formula	space group	theory	remark	total moment μ_tot [μB per formula unit]
CrNi2Ir	P42/mmc	r²SCAN	-	0.00
CrFe2Ge3	Cmmm	r²SCAN	-	5.70
GeSe2	P-3m1	r2SCAN+rVV10	-	0.00
Zr2N2Se	P63/mmc	HSE06	-	0.00
RuAuF6	P-31c	PBEsol	another spin order may be lower	3.00
NaPu2Cl8	C2/m	r2SCAN+rVV10	-	0.00
VS2	Pnnm	r²SCAN	another spin order may be lower	1.02
CsCl-type IrAl	-	r²SCAN	-	0.00
EuAsO4	I41/amd	r²SCAN	the magnetic order is undecided	6.0
Ca3VN3	Cmcm	r²SCAN	-	0.00
Ag2HgGeTeSe3	Cm	r2SCAN+rVV10	-	0.00
Ni3TeO6	Ia-3	r2SCAN+U	-	0.00
La2Ir2In	P4/mbm	r²SCAN	-	0.00
CuMg2O2F	R-3m	r²SCAN	-	0.00
U2Ni2Sn	P4/mbm	LDA	other calculations of this phase find no net moment	1.41
Ac2BiO2	I4/mmm	r²SCAN	-	0.00
Ag2TiCl6	P42/mnm	r2SCAN+U+rVV10	-	0.00
BaAl2O3(TeO3)	Pm	r²SCAN	-	0.00
MoIr2CuAl4	P4mm	vdW-DF-C09	-	0.00
Lu2CuPo2O6(SO4)2	P-1	r2SCAN+U	-	1.00
LiTa2O4N	Cmcm	r²SCAN	-	0.00
Zn3AlSb3	C2/m	r2SCAN+rVV10	-	0.00
La8MgGa7O24	P-1	PBEsol	-	0.00
BiVO4	Pmn21	r²SCAN	-	0.00